DFT results

Calculations on LiCuGe (space group P-4m2, No. 115) with DFT (r2SCAN) yield a total spin moment of 0.00 μB/formula unit.
With DFT (r2SCAN), we obtain for ErFeZn2 (space group R3m, No. 160) (remark: 4f moments left out) a total spin moment of 0.00 μB/formula unit.
Calculations on SrPd3Cu2 (space group P6/mmm, No. 191) with r²SCAN+rVV10 yield a net moment per formula unit of 0.00 μB.
Calculations on Cs2RuF2IBr3 (space group Fmm2, No. 42) with DFT (r2SCAN) (remark: another spin order may be lower) yield a total magnetic moment of 2.00 μB/formula unit.
With r²SCAN+D4, we obtain for HgIBr (space group Cm, No. 8) a magnetic moment per formula unit of 0.00 μB.
With PBEsol+SOC, we obtain for Ti2Fe2Rh2SiAl (space group P-4m2, No. 115) (remark: another spin order may be lower) a total magnetic moment per formula unit of 0.95 μB.
Calculations on Ba3Hf2O7 (space group I4/mmm, No. 139) with r²SCAN+rVV10 yield a magnetic moment per formula unit of 0.00 μB.
Calculations on La2CuIn (space group Fm-3m, No. 225) with DFT (PBEsol) yield a total magnetic moment per formula unit of 0.00 μ_B.
Calculations on Hg2GeO4 (space group I4_1/a, No. 88) with r²SCAN+rVV10 yield a magnetic moment of 0.00 μB per formula unit.
Calculations on CaSn(PO4)2 (space group C2/m, No. 12) with DFT (r2SCAN) yield a total magnetic moment per formula unit of 0.00 μ_B.
With DFT (PBEsol), we obtain for TiIrO3 (space group R-3m, No. 166) (remark: another spin order may be lower) a net moment per formula unit of 0.76 μB.
With r²SCAN+rVV10, we obtain for Pt2Ni3 (space group I4/mmm, No. 139) a total spin moment of 3.07 μB per formula unit.
Calculations on LiSiBS4 (space group I-4, No. 82) with DFT (r2SCAN) yield a magnetic moment of 0.00 μB per formula unit.
Calculations on Si3H3(NH2)NCl5 (space group P1) with r²SCAN+D4 yield a total spin moment of 0.00 μB per formula unit.
Calculations on NaZn4Sb3 (space group P-6m2) with DFT (r2SCAN) yield a total spin moment of 0.00 μB/formula unit.
Calculations on NpMn2Ge2 (space group I4/mmm, No. 139) with hybrid DFT (HSE06) (remark: not the ground state) yield a magnetic moment of 12.16 μB per formula unit.
With DFT (PBE), we obtain for HfTi2VS8 (space group P2/m, No. 10) (remark: another spin order may be lower) a total magnetic moment of 0.92 μB per formula unit.
Calculations on MgTi4N5 (space group C2/m, No. 12) with DFT (r2SCAN) yield a net moment of 0.00 μB/formula unit.
Calculations on Pd2PtNi5 (space group P4/mmm, No. 123) with LAK (remark: another spin order may be lower) yield a total magnetic moment of 5.51 μB/formula unit.
With DFT (r2SCAN), we obtain for K3NbO(HF2)F5 (space group C2/c) a net magnetic moment of 0.00 μB per formula unit.
Calculations on BaAuNiF6 (space group C2) with DFT (r2SCAN) (remark: doubtful: the cells may be in different spin or electronic states, so their differences needn't come from the stated change; another spin order may be lower) yield a total spin moment per formula unit of 1.00 μB.
With DFT (r2SCAN), we obtain for NaFePO4 (space group Pnma) a total magnetic moment of 0.00 μB per formula unit.
Calculations on Tb2V2O7 (space group Fd-3m, No. 227) with DFT (r2SCAN) (remark: 4f moments left out) yield a total magnetic moment per formula unit of 2.00 μB.
Calculations on MnCo3Pd (space group Imm2, No. 44) with hybrid DFT (HSE06) (remark: doubtful: the cell isn't fully relaxed; another spin order may be lower) yield a total spin moment of 9.89 μB/formula unit.